First-principles data

DFT (r2SCAN) predicts that NpRhSrO₆ [P3̄1c] has a first-neighbor distance r(Rh–O) of 2.02 Å, a first-neighbor distance r(Np–O) of 2.03 Å and a first-neighbor distance r(Sr–O) of 2.50 Å.
DFT (r2SCAN) predicts that cubic antiperovskite BiSr₃N has a total magnetic moment per atom of 0.00 μB/atom.
r2SCAN+rVV10 predicts that YBi3S6 [P21/m] has a maximum directional lattice thermal conductivity at 300 K from the Boltzmann transport equation with r2SCAN of 2.76 W/m·K.
DFT (r2SCAN) predicts that Fe2CrAl [Fm-3m] has an E_f of 0.01 eV/atom.
DFT (r2SCAN) gives Mo₃S₄ [P1̄] a relative change in cell parameter a (%) for a relative volume change of 1% of 0.32, a per cent change in b-axis length for a unit-cell volume change of 1 per cent of 0.41 and a percentage change in lattice constant c for a volume change of 1% of 0.32.
DFT (r2SCAN) predicts that the 193Ir Mössbauer effect in IrTa₂B₂ [Immm] has a δ(Ir) relative to metallic Ir of 0.89 mm/s.
r2SCAN with HSE06 band edges gives Sm_Bi in alpha-TaBiO₄ (at the chemical potential limit most favorable to the defect) a formation energy (EF = Eg/2) of 0.85 eV.
DFT (r2SCAN) gives PtTi₄C₂ [Cmcm] an optical reflectivity R at 450 nm of 46 %, an optical reflectivity R at 550 nm of 45 %, an optical reflectivity R at 633 nm of 48 % and an optical reflectivity R at 650 nm of 48 %.
DFT (r2SCAN) gives Ru₃FeSc₂ [R3̄m] an imaginary dielectric function ε2 (interband only) at 0.5 eV of 77, an imaginary dielectric function ε2 (interband only) at 0.75 eV of 63, an imaginary dielectric function ε2 (interband only) at 1 eV of 61, an imaginary dielectric function ε2 (interband only) at 1.25 eV of 56, an imaginary dielectric function ε2 (interband only) at 1.5 eV of 50 and an imaginary dielectric function ε2 (interband only) at 2 eV of 34.
r2SCAN+rVV10 gives a P3₁21 Te(101̄0)/Pbcn Rh₂O₃(010) stack a W_sep of 1.37 J/m^2, a shortest interatomic distance across the interface of 2.16 Å and an interface dipole barrier of -1.33 eV.
DFT (r2SCAN) gives a B2 AlRh(2 2 1) slab a vacuum work function of 4.64 eV.
DFT (r2SCAN) predicts that MgSc₄C₂Te [P6̄m2] has an atomic volume of 19.0 Å³/atom.